{"compound": "BaAl2Ge2", "space_group": "Pnma", "system": "holes", "method": "HSE06+SOC", "maximum PF/τ at 300 K [×10¹⁰ W/(m K² s)]": 5.5, "maximum PF/τ at 600 K [×10¹⁰ W/(m K² s)]": 14, "maximum PF/τ at 900 K [×10¹⁰ W/(m K² s)]": 22}
{"compound": "MnW2Ti", "space_group": "#129", "system": "-1.2% biaxial strain in the (001) plane", "method": "DFT-r2SCAN", "unit-cell edge length a [Å]": 4.293, "c-axis lattice parameter [Å]": 6.240, "theoretical density [g/cc]": 13.59, "mean nearest-neighbour distance [Å]": 2.617, "minimum first-shell coordination distance d_min of W [Å]": 2.624, "distance from tungsten to the furthest atom in its first coordination sphere [Å]": 3.298}
{"compound": "B2 TiOs", "space_group": "Pm-3m", "method": "DFT-r2SCAN", "plasma energy ħω_p [eV]": 4.2, "⟨v_F²⟩^(1/2) [×10⁶ m/s]": 0.77, "spin-summed Fermi-level DOS [per eV per atom]": 0.16, "λe-ph": 0.09, "electron–phonon transport coupling constant λtr": 0.08, "median phonon energy weighted by α_tr²F(ω)/ω [meV]": 28}
{"compound": "Y3Ge", "space_group": "#62", "system": "no spin", "method": "DFT-r2SCAN", "B0 [GPa]": 55}
{"compound": "SnAl5Ca5", "space_group": "#187", "method": "DFT-r2SCAN", "E_f [eV per atom]": -0.43}
{"compound": "KMoH2Cl8", "space_group": "P-1", "method": "r2SCAN+U+rVV10", "electron effective mass [m₀]": 3.50}
{"compound": "W5Si3-type Cr5Si3", "method": "DFT-PBEsol", "B0 [GPa]": 244}
{"compound": "2H-AlCuO2", "system": "copper 2p core state, reference: copper, in space group 225", "method": "DFT-r2SCAN", "binding energy relative to the valence band maximum [eV]": 932.42, "shift in binding energy [eV]": -0.28, "initial-state shift [eV]": -1.29, "relaxation contribution to the binding energy shift [eV]": 1.01}
{"compound": "CrYO4F", "space_group": "#12", "system": "positive charge carriers (holes)", "method": "r2SCAN+SOC", "remark": "The holes are so heavy that they may hop rather than move in bands, which the calculation assumes", "maximum PF/τ at 300 K [×10¹⁰ W/(m K² s)]": 11, "maximum PF/τ at 600 K [×10¹⁰ W/(m K² s)]": 12, "maximum PF/τ at 900 K [×10¹⁰ W/(m K² s)]": 12}
{"compound": "Mn3FeCr2P6O24", "space_group": "#1", "method": "r2SCAN+U shifted to the HSE06 gap", "long-wavelength index of refraction": 1.85, "electronic part of the relative permittivity (εel)": 3.44, "refractive index n (λ = 589 nm)": 1.92, "birefringence in the long-wavelength limit": 0.074, "optical anisotropy Δn (589 nm)": 0.090, "Vd": 13}
{"compound": "MnTa4Ge", "space_group": "#124", "method": "r2SCAN+SOC", "magnetocrystalline anisotropy constant [MJ/m³]": -5.36, "magnetic anisotropy energy (MAE) [meV per magnetic atom]": -3.3}
{"compound": "MnRbCsF6", "space_group": "#216", "method": "r2SCAN+U", "volume per atom [Å³/atom]": 18.6}